Calculated properties

Ba4Pd3Zn (Pmm2, No. 25)
functional: r2SCAN
absorption cross section per unit volume of a small sphere in water from 400 to 700 nm: 22 μm²/μm³
absorption cross section per unit volume of a small sphere in water from 700 to 1350 nm: 8.1 μm²/μm³